Calculated properties

Formula	Space group	Theory	Refractive index n (λ → ∞)	Electronic dielectric constant	Refractive index at a wavelength of 589 nm	Birefringence in the long-wavelength limit	Refractive-index anisotropy at 589 nm	Abbe number
monoclinic Pt(NO3)2	P21/c	r²SCAN+rVV10 shifted to the HSE06 gap	1.98	3.90	2.05	0.151	0.171	17